Computed values

According to r²SCAN, AuRh2Y3 (#123) has a rigidity modulus of 32.9 GPa, an E-modulus of 89.5 GPa, a Poisson ratio of 0.36, a crystallographic density Dx of 8.82 g/cc, an inverse volume compressibility of 107 GPa and a universal elastic anisotropy index of 0.04.
At the r²SCAN+rVV10 level, Sr2BiSnSe5 (Cmc21) shows a computed VBM–CBM gap of 0.00 eV.
According to r²SCAN, Ca2Cu5Au5 (Pmmm) has an absorptive part of the interband relative permittivity at 0.5 eV of 58, an absorptive part of the interband relative permittivity at 0.75 eV of 25, an absorptive part of the interband relative permittivity at 1 eV of 17, an absorptive part of the interband relative permittivity at 1.25 eV of 18, an absorptive part of the interband relative permittivity at 1.5 eV of 16 and an absorptive part of the interband relative permittivity at 2 eV of 9.3.
At the r²SCAN level, an Ir2SrP2(0001) slab (#154) (top layer Ir, then P, from the bulk band edges) shows a surface electron affinity (EA) of 3.86 eV.
At the r²SCAN level, Zn6RuSr2 (#164) shows a 4d-projected electron count per Ru site in the occupied bands of 8.1, a band center ε_4d − EF of occupied Ru states of -1.51 eV, a 3d-projected electron count per Zn site in the occupied bands of 10 and a band center ε_3d − EF of occupied Zn states of -7.31 eV.
At the HSE06 level, Cd2RbCs2Br7 (#139) shows a computed VBM–CBM gap of 2.71 eV.
According to HSE06, GaCdDy (#189) has an a-axis electrical conductivity per relaxation time σ/τ of the undoped material at 300 K of 38 ×10¹⁸ per Ω m s, an a-axis electrical conductivity per relaxation time σ/τ of the undoped material at 600 K of 39 ×10¹⁸ per Ω m s, an a-axis electrical conductivity per relaxation time σ/τ of the undoped material at 900 K of 41 ×10¹⁸ per Ω m s, an intrinsic c-axis conductivity normalised by the relaxation time τ at 300 K of 140 ×10¹⁸ per Ω m s, an intrinsic c-axis conductivity normalised by the relaxation time τ at 600 K of 140 ×10¹⁸ per Ω m s and an intrinsic c-axis conductivity normalised by the relaxation time τ at 900 K of 140 ×10¹⁸ per Ω m s.
At the HSE06 level, a CuCa2Ge2(010) slab (#12) (6.5 Å thick layer) shows a density of states within about 0.2 eV of the Fermi energy of 0.520 states/eV per atom.
Experimentally, YSb (cubic, Fm-3m) has a density of 5.97 g/cm³. At the r²SCAN level, YSb (P-6m2) shows a crystallographic density Dx of 5.67 g/cc, a decomposition energy (negative if stable) of 266 meV per atom and a D(EF) of 0.06 per eV per atom.
According to r²SCAN+rVV10 with HSE06 band edges, the N_O defect in kermesite (Sb2OS2) (2i site at (0.07, 0.91, 0.07), under the growth conditions most favorable for the defect) has a defect formation energy ΔHD,q (q = +2, EF = EV) of 2.20 eV, a defect formation energy ΔHD,q (q = 0, EF = EV) of 2.94 eV and a defect formation energy ΔHD,q (q = -1, EF = EV) of 3.46 eV.
At the r²SCAN+rVV10 level, BiY5Te4 (#71) shows a principal component of the electric field gradient at the bismuth site of -2.03 ×10²¹ V/m², a Bi-site field-gradient asymmetry parameter of 0.53, a magnitude of e²qQ/h at the Bi site of 20.7 MHz and a highest-frequency Bi NQR line of 3.37 MHz.
At the r²SCAN and HSE06 level, CuBiF6 (#148) shows a highest polar LO phonon frequency of 565 cm^-1.